Computed values

We ran DFT (r2SCAN) on the cubic ordered GaAs0.75P0.25(210) surface (space group No. 215) (terminated by a half-occupied layer of As, with 2 Ga beneath, from the bulk band edges) and found that its E_vac − E_VBM is 5.17 eV.

When Na2ZnSiTe4 (space group I-42m) is calculated with r2SCAN+rVV10, the calculated minimum direct band gap with spin-orbit coupling is 0.80 eV.

When the Fe_Zr defect in tetragonal strontium zirconate (space group No. 140) is calculated with r2SCAN with HSE06 band edges (remark: further charges may be stable; The perfect crystal gains by a distortion that a defect or a carrier set off in another calculation, so it is probably unstable at 0 K, and these numbers are for the undistorted form), the number of unpaired electrons in the +2 charge state is 4, the number of unpaired electrons in the +1 charge state is 3, the number of unpaired electrons in the 0 charge state is 4, the number of unpaired electrons in the -1 charge state is 5 and the number of unpaired electrons in the -2 charge state is 4.

When Ca3Ag3Zn2 (space group Cmcm) is calculated with DFT (r2SCAN), the bulk modulus K is 49 GPa.

We ran r2SCAN+U on CaFeSiO5 (space group C2/c) and found that its me* (DOS) is 2.2 m0, its conduction-band effective DOS at room temperature is 8.1e+19 cm^-3, its energy separation to the next conduction band of the same spin is 1.55 eV, its effective mass of a hole (m*h) is 5.3 m0, its DOS effective mass m*_DOS (holes) is 6.2 m0 and its effective density of states in the valence band at room temperature is 3.9e+20 cm^-3.

When La3In2 (space group Immm) is calculated with rev-vdW-DF2, the volume is 32.7 Å^3/atom.

We ran DFT (r2SCAN) on cubic SnCa6O8 (space group No. 225) and found that its principal EFG component Vzz at the Ca site is 2.52 ×10²¹ V/m², its EFG asymmetry parameter η at the Ca site is 0.65, its modulus of the calcium nuclear quadrupole coupling e²Qq/h is 2.48 MHz, its highest Ca NQR frequency is 0.509 MHz and its principal EFG component Vzz at the Sn site is 0.00 ×10²¹ V/m².

When Ba2InSe4 (space group P21/m) is calculated with r2SCAN+rVV10, the Ba 5d PDOS at EF (states/eV/Ba atom) is 0.010, the In 5s PDOS at EF (states/eV/In atom) is 0.007, the In 5p PDOS at EF (states/eV/In atom) is 0.013 and the Se 4p PDOS at EF (states/eV/Se atom) is 0.11.

We ran DFT (r2SCAN) on La3CuSn2 (space group Pnma) and found that its La 5d PDOS at EF (states/eV/La atom) is 0.63, its La 4f PDOS at EF (states/eV/La atom) is 0.051, its Cu 3d PDOS at EF (states/eV/Cu atom) is 0.057, its Sn 5s PDOS at EF (states/eV/Sn atom) is 0.006 and its Sn 5p PDOS at EF (states/eV/Sn atom) is 0.12.

When the Er3Si5/Si (110) interface, with S segregation is calculated with DFT (r2SCAN), the γ_int is -0.21 J/m².

When rhombohedral Mo3TlFr2F12 (space group No. 166) is calculated with r2SCAN+U shifted to the HSE06 gap, the direct absorption onset at α = 1 μm⁻¹ is 4.36 eV, the calculated absorption onset energy minus bandgap is 1.03 eV, the direct absorption onset at α = 10 μm⁻¹ is 5.62 eV, the direct-transition absorption coefficient α(589 nm) is 0.00 per μm and the ideal solar cell efficiency for a 0.5 μm thick absorber with direct absorption only is 0.1 %.

We ran DFT (r2SCAN) on tetragonal In5NiZr (space group No. 123) and found that its NN Ni–In separation is 2.68 Å, its first-neighbor distance r(In–In) is 2.92 Å and its NN Zr–In separation is 3.14 Å.